Computed values

Q: What does r2SCAN give for SrZrO3 in R-3m, rhombohedral?
A: The shear modulus is 21 GPa and the modulus of elasticity is 50 GPa.
Experimentally, SrZrO3 (perovskite, Pnma) has a Young's modulus of 170 GPa.

Q: What does r²SCAN+U give for a (001) slab of InCrO4 in Cmcm, orthorhombic (terminated by half a layer of In over O)?
A: The specific surface energy is 0.7 J/m^2.

Task: estimate the PBEsol result for Mn2Pd3 in I4/mmm, tetragonal (up-up-down spin configuration).
Answer: average nearest-neighbor distance 2.604 angstrom

Q: What does r2SCAN give for Cu2RhTeO6 in P-1, triclinic?
A: The 45 component of the elastic stiffness tensor in Voigt notation is -4.0 GPa, the 46 component of the elastic stiffness tensor in Voigt notation is -5.9 GPa and the 56 component of the elastic stiffness tensor in Voigt notation is -10.9 GPa.

Q: What does r2SCAN give for ScZr4In5 in P4/mmm, tetragonal?
A: The imaginary part of the interband dielectric function at 3 eV is 16 and the imaginary part of the interband dielectric function at 5 eV is 13.

Task: estimate the HSE06 result for Ag2MoBr6 in R-3.
Answer: magnetization M 0.2 Bohr magnetons per atom

Q: What does r2SCAN give for V2AlC MAX phase?
A: The volume is 12 Å3/atom.

Task: estimate the r2SCAN result for CuAg2Al6 in Immm, orthorhombic.
Answer: DOS at the Fermi level 0.28 per eV per atom